Simulation summary

Crystal  Symmetry  Method  Remark  Result
Ta2O5  Pmm2  SevenNet-0 (machine-learned potential)  doubtful  unit cell volume 178.6 Å³; number of atoms in the cell 14
LuAlO3  R3m  MACE-MPA-0 (machine-learned potential)  -  unit cell volume (hexagonal axes) 170.7 Å³; number of formula units Z 3; volume per atom 11.38 Å³
DyFe3(BO3)4  P3121  r2SCAN+U  -  unit cell volume 594.6 Å³; number of atoms in the cell 60
Mo2CoPt  I4/mmm  LAK  -  unit cell volume 116.0 Å³; number of formula units Z 2; volume per atom 14.50 Å³
Al2TaO5  P1  DFT (r2SCAN)  -  unit cell volume 467.5 Å³; number of atoms in the cell 48; volume per atom 9.740 Å³
Rb2CaMgSb2  P-4m2  DFT (r2SCAN)  -  unit cell volume (Z = 1) 225.2 Å³; volume per atom 37.54 Å³
YAg  Pm-3m  DFT (PBE)  -  unit cell volume 48.40 Å³; number of formula units Z 1; volume per atom 24.20 Å³
Mg6SiSnGe  Imm2  PET-MAD-S 1.6 (machine-learned potential)  -  unit cell volume (18 atoms) 409.0 Å³; volume per atom 22.72 Å³
ZnAg3  Pm-3m  DFT (PBE)  -  unit cell volume (Z = 1) 68.35 Å³
Rb2CaMgBi2  P-4m2  DFT-LDA  -  unit cell volume 216.7 Å³; number of formula units Z 1
NaCuSe  P4/nmm  LAK  -  unit cell volume (6 atoms) 114.1 Å³; volume per atom 19.02 Å³
Tl2SbBi  Ima2  DFT (PBEsol)  -  unit cell volume (32 atoms) 1232 Å³; volume per atom 38.49 Å³